First-principles data

r2SCAN+rVV10 gives Sr$_2$SnSbAs [P2$_1$/m] a mean electron effective mass of 0.21 electron masses.
r2SCAN with HSE06 band edges gives the point defect $\mathrm{F_{As}}$ in BaZnAsF [P4/nmm] (in the growth that favours it most) (remark: further charges may be stable) a formation energy with Fermi level at valence band top (charge +2) of 1.22 eV, a formation energy with Fermi level at valence band top (charge +1) of 1.86 eV and a formation energy with Fermi level at valence band top (charge 0) of 2.21 eV.